Calculated properties

VO₂F (Cc, #9) was studied in DFT (r2SCAN), where its cell volume equals 194.2 Å³, its number of formula units Z equals 4 and its volume per atom equals 12.14 Å³.
KLiO (P6₃/mmc, #194) was studied in DFT-PBE, where its cell volume equals 85.56 Å³ and its number of formula units Z equals 2.
δ-AuSn (P6₃/mmc, #194) was studied in DFT-PBEsol, where its cell volume equals 90.18 Å³ and its number of formula units Z equals 2.
Within DFT-PBEsol, Y₄CNS₂ (P2/m, #10) is found to have a cell volume of 141.8 Å³ and a number of formula units Z of 1.